Crystal	Symmetry	Case	Functional	Longest center-to-vertex distance in the H coordination polyhedron [angstrom]	Volume change [%]
C₁₀H₅Cl₂NO₂	P1̄	at 1 GPa	HSE06+D3	1.084	-7.532
C4H10Br2CuN10	P-1	at 8 GPa	r2SCAN+D3(BJ)	1.085	-19.60